V2Mo in P-3m1 by PBEsol => average volume per atom 14 Å³ per atom
Nd$_2$O$_3$(01$\bar{1}$1)/Ge(111) junction, lattice match 2 by r2SCAN+rVV10 => interface separation energy 1.61 J m-2, d$_{min}$ (film–substrate) 1.86 angstrom, interface dipole Δ -2.22 eV
Rb3CeBi3S8 in R-3m by r2SCAN+rVV10 => basal-plane hole effective mass 1.0 m_0, hole effective mass along the c axis 4.3 m_0
single-layer GaTe on a TiN(100) electrode by r2SCAN+rVV10 => ideal work of separation (unrelaxed) 0.517 J m-2, interlayer distance 3.234 angstrom, work function Φ of the contact 2.814 eV, vacuum level shift on adding the 2D layer 0.961 eV